Within constrained RPA (on r2SCAN's bands without spin), Li2RuNbO6 (No. 13) is found to have a J_H (cRPA, frontier d bands) of 0.22 eV, a ratio of the intersite electron-transfer energy cost to the hopping-induced orbital broadening of 1.73, a correlation strength U/W of the frontier d bands from constrained RPA of 1.43 and a U_cRPA (frontier d bands) of 2.4 eV.